First-principles data

Q: What does r²SCAN+rVV10 give for OsZr$_{5}$ [C2/m, monoclinic]?
A: The magnetic moment is 0.00 μB/formula unit.